Calculated properties

- Br3Cs3CuFr (Amm2, orthorhombic): DFT-HSE06 (remark: doubtful: it includes the strain energy of another functional's geometry) energy of mixing from Fr4CuBr3 and Cs4CuBr3 in the Cmmm structure 0.113 meV/atom
- Ni3In (Pm-3m): r²SCAN + SOC orbital moments (spins along a, Ni) 0.022 μB
- Ge2Sb5Sn2 (P-3m1, trigonal): r²SCAN+rVV10 formation energy 0.03 eV/atom
- KLi2P (Pmmn, orthorhombic): DFT-r2SCAN volume 21.7 Å³/atom
- Ca2MgSi2O7 (P-421m), (001) surface, ending in half a plane of Ca over 2 O, from the bulk band edges: DFT-HSE06 surface ionization energy 4.86 eV
- CCs3O8V (Cm, monoclinic): DFT-r2SCAN energy above hull 48 meV/atom, cohesive energy 4.66 eV/atom, density 3.97 g/cm³
- AsAuSi (R3m, rhombohedral): DFT-r2SCAN volume 22.6 Å³/atom
- Be3Se4Zn (P-43m, cubic): r²SCAN+D3(BJ) volume 18.2 Å³/atom
- Na3O6PaSr2 (C2/m, monoclinic): DFT-r2SCAN electron mass (at 6° from a) 13 m_e, electron mass (along b) 17 m_e, electron mass (at 6° from the normal to the ab plane) 44 m_e
- SrMgSn (Pnma), (101) surface: DFT-r2SCAN adsorption energy of whole N2 in r2SCAN -0.28 eV
- non-crystalline Sn33.33O66.67, O vacancy: DFT-HSE06 (remark: this method failed its lab check; a learned potential made the glass; often metastable) standard deviation over sites of the transition level above valence band (+2/0) 0.23 eV
- β-mercury tetraborate: DFT-r2SCAN (remark: signs depend on the cell's orientation) Pockels coefficient (r13) 4.48 pm/V, Pockels coefficient (r23) 4.12 pm/V, Pockels coefficient (r33) 3.30 pm/V, Pockels coefficient (r42) 3.20 pm/V, Pockels coefficient (r51) 1.99 pm/V
- CdMgP4Sn2 (I-4, tetragonal), free holes: r²SCAN + SOC Seebeck coefficient at 300 K (doping 1e+18 per cm³) 525 μV/K, Seebeck coefficient at 300 K (doping 1e+19 per cm³) 334 μV/K, Seebeck coefficient at 300 K (doping 1e+20 per cm³) 171 μV/K, Seebeck coefficient at 300 K (doping 1e+21 per cm³) 58 μV/K
- C18H20N2O14S2 (P-1, triclinic): r²SCAN+rVV10 distance to the next valence band 0.25 eV
- MgNaO6WY (P2_1, monoclinic): DFT-r2SCAN elastic constant (C11) 243 GPa, elastic constant (C12) 95.1 GPa, elastic constant (C13) 89.1 GPa, elastic constant (C22) 242 GPa, elastic constant (C23) 90.6 GPa, elastic constant (C33) 233 GPa
- Y4Ir2InGe4 (C2/m): DFT-r2SCAN electrons per atom (filled shells, Y 4d) 2.1, band centre from the Fermi level (filled shells, Y 4d) -2.59 eV, electrons per atom (filled shells, Ir 5d) 8.1, band centre from the Fermi level (filled shells, Ir 5d) -3.13 eV, electrons per atom (filled shells, In 5s) 1.1, band centre from the Fermi level (filled shells, In 5s) -6.09 eV